Within DFT-r2SCAN, MgSc₄ (No. 139) is found to have an average Bader charge of Mg of -0.73 e.
Within DFT-r2SCAN, ZrTe (P-6m2) is found to have a lightness (L*) of 72, a CIE 1976 a* coordinate of -1, a b* of 2 and a CIE 1976 a,b chroma of 3.
A (1 0 3) slab of MoSi (No. 129) was studied in DFT-r2SCAN, where its specific surface energy equals 2.60 J/m2.
Be₉Ta₂Ti (No. 166) was studied in DFT-r2SCAN, where its Ti-3d N(E_F) per eV per Ti atom equals 1.10 and its Ta-5d N(E_F) per eV per Ta atom equals 0.71.
Au₂BaP₄ (No. 70) was studied in HSE06 + SOC, where its Seebeck coefficient S_a of the undoped material at 600 K equals 392 μV/K, its Seebeck coefficient S_a of the undoped material at 900 K equals 304 μV/K, its thermoelectric power of the undoped crystal parallel to the b axis at 600 K equals 168 μV/K, its thermoelectric power of the undoped crystal parallel to the b axis at 900 K equals 134 μV/K, its Seebeck coefficient along c at zero doping and T = 600 K equals -835 μV/K and its Seebeck coefficient along c at zero doping and T = 900 K equals -615 μV/K.
P₃ScZn₃ (No. 194) was studied in r2SCAN + SOC (remark: The undoped crystal's own electrons and holes change the coefficient by 10 μV/K or more up to 10¹⁹ per cm³ at 600 K and up to 10²⁰ at 900 K, and the second set's often at heavier doping and lower temperature too. Those values hang on the gap, and on giving electrons and holes the same relaxation time. r2SCAN usually makes a gap too narrow), where its intrinsic carrier conc. (T = 300 K) equals 9.7e+16 cm⁻³, its intrinsic carrier conc. (T = 600 K) equals 5.6e+18 cm⁻³ and its intrinsic carrier conc. (T = 900 K) equals 2.8e+19 cm⁻³.
TiFeRuRh (F-43m) was studied in DFT-r2SCAN, where its Ti-3d N(E_F) per eV per Ti atom equals 0.32, its Fe-3d N(E_F) per eV per Fe atom equals 0.25, its Ru-4d N(E_F) per eV per Ru atom equals 0.092 and its Rh-4d N(E_F) per eV per Rh atom equals 0.091.
Fe3Co3Ni2 (Immm) was studied in DFT-r2SCAN, where its unscreened plasma frequency equals 6.30 eV, its r.m.s. Fermi speed equals 6.21 ×10⁵ m/s, its product of electrical resistivity ρ and carrier mean free path λ equals 10.7 ×10⁻¹⁶ Ω m², its lowest plasma frequency ω_p equals 6.23 eV, its largest principal value of ω_p equals 6.41 eV and its best-axis ρλ equals 10.3 ×10⁻¹⁶ Ω m².